compound; space group; functional; total moment μ_tot [μB per formula unit]
LaCr₂CmO₆; Pmc2₁; r²SCAN+U; 0.00